Compound  Symmetry  Method  Index of refraction at 589 nm for light polarized perpendicular to the c-axis  n (E ∥ c, λ = 589 nm)
sodium praseodymium erbium sulfide (Na4PrEr3S8)  R-3m  r2SCAN shifted to the HSE06 gap  2.38  2.23